Computed values

[r²SCAN] Ta6Mo5Cr intermetallic (Immm): mean net atomic charge of Ta from Bader analysis = 0.53 e, mean net atomic charge of Mo from Bader analysis = -0.63 e, mean net atomic charge of Cr from Bader analysis = -0.04 e
[r2SCAN+U+rVV10] rubidium vanadium bromide Rb3V2Br9 (P63/mmc): mean net atomic charge of Rb from Bader analysis = 0.87 e, mean net atomic charge of V from Bader analysis = 1.62 e, mean net atomic charge of Br from Bader analysis = -0.65 e
[r²SCAN] rubidium silver zinc fluoride Rb4AgZn3F12 (Im-3m): mean net atomic charge of Rb from Bader analysis = 0.90 e, mean net atomic charge of Ag from Bader analysis = 1.18 e, mean net atomic charge of Zn from Bader analysis = 1.53 e, mean net atomic charge of F from Bader analysis = -0.78 e
[r²SCAN] Rh2PtGa3 intermetallic (P-3m1): mean net atomic charge of Rh from Bader analysis = -0.59 e, mean net atomic charge of Pt from Bader analysis = -0.99 e, mean net atomic charge of Ga from Bader analysis = 0.72 e
[r²SCAN] La2Mg3Ag2 intermetallic (C2/m): mean net atomic charge of La from Bader analysis = 1.12 e, mean net atomic charge of Mg from Bader analysis = 0.87 e, mean net atomic charge of Ag from Bader analysis = -2.43 e
[r²SCAN] Zn2Si2As3P (C2): mean net atomic charge of Zn from Bader analysis = 0.61 e, mean net atomic charge of Si from Bader analysis = 1.55 e, mean net atomic charge of As from Bader analysis = -0.98 e, mean net atomic charge of P from Bader analysis = -1.36 e
[r²SCAN] yttrium scandium zirconium antimonide YSc2ZrSb2 (I4mm): mean net atomic charge of Y from Bader analysis = 1.52 e, mean net atomic charge of Sc from Bader analysis = 0.99 e, mean net atomic charge of Zr from Bader analysis = 0.81 e, mean net atomic charge of Sb from Bader analysis = -2.15 e
[r²SCAN] HfZrNi2Sn2 intermetallic (Pm): mean net atomic charge of Hf from Bader analysis = 1.60 e, mean net atomic charge of Zr from Bader analysis = 1.56 e, mean net atomic charge of Ni from Bader analysis = -1.17 e, mean net atomic charge of Sn from Bader analysis = -0.40 e
[r2SCAN+U] Ag3MnF6 (P21/c): mean net atomic charge of Ag from Bader analysis = 0.80 e, mean net atomic charge of Mn from Bader analysis = 2.02 e, mean net atomic charge of F from Bader analysis = -0.74 e
[r²SCAN] Ti2V2Mo3 (R-3m): mean net atomic charge of Ti from Bader analysis = 1.07 e, mean net atomic charge of V from Bader analysis = 0.32 e, mean net atomic charge of Mo from Bader analysis = -0.93 e
[r²SCAN] LaAgZnF6 (P42nm): mean net atomic charge of Ag from Bader analysis = 0.79 e, mean net atomic charge of La from Bader analysis = 2.36 e, mean net atomic charge of Zn from Bader analysis = 1.53 e, mean net atomic charge of F from Bader analysis = -0.78 e
[r²SCAN] Nb2V4Si3C3 (C2/c): mean net atomic charge of Nb from Bader analysis = 1.42 e, mean net atomic charge of V from Bader analysis = 1.23 e, mean net atomic charge of Si from Bader analysis = -0.82 e, mean net atomic charge of C from Bader analysis = -1.76 e
[r²SCAN] nickel aluminum phosphide Ni8Al2P (Immm): mean net atomic charge of Ni from Bader analysis = -0.47 e, mean net atomic charge of Al from Bader analysis = 2.00 e, mean net atomic charge of P from Bader analysis = -0.27 e
[r²SCAN] CaPb(CO3)2 (R-3): mean net atomic charge of Ca from Bader analysis = 1.67 e, mean net atomic charge of Pb from Bader analysis = 1.53 e, mean net atomic charge of C from Bader analysis = 2.36 e, mean net atomic charge of O from Bader analysis = -1.32 e
[r²SCAN] BaRhCu2 (R3m): mean net atomic charge of Ba from Bader analysis = 1.22 e, mean net atomic charge of Rh from Bader analysis = -0.82 e, mean net atomic charge of Cu from Bader analysis = -0.20 e
[r2SCAN+rVV10] niobium rhodium telluride Nb2RhTe6 (C2/m): mean net atomic charge of Rh from Bader analysis = -0.18 e, mean net atomic charge of Nb from Bader analysis = 1.10 e, mean net atomic charge of Te from Bader analysis = -0.34 e